According to PBEsol, Na₂Pb₂S₃ (space group C2/m) (uniaxial strain ε = +0.75% along [001]) has a lowest optical-branch frequency at the BZ center (negative for an imaginary mode) of 45.36 cm-1, a mean clamped-ion dielectric constant of 6.721 and a directionally averaged long-wavelength refractive index of 2.593.
At the r2SCAN level, NiSnP (space group P2₁/c) shows an electron occupation of the 3d subshell per nickel atom of 8.8, a band center ε_3d − E_F of occupied Ni states of -2.76 eV, an electron occupation of the 5s subshell per tin atom of 1.5, a band center ε_5s − E_F of occupied Sn states of -7.10 eV, an electron occupation of the 5p subshell per tin atom of 2.4 and a band center ε_5p − E_F of occupied Sn states of -3.76 eV.